First-principles data

Task: estimate the phonons alone in r2SCAN, at 300 K result for GaCu3Se4 (#121).
Answer: electron λ_mfp (300 K, r2SCAN, any SOC correction applied) 6.4 nm and phonon contribution to the electrical resistivity at 300 K at the r2SCAN level, with any spin-orbit coupling (SOC) correction included 29.83 μΩ·cm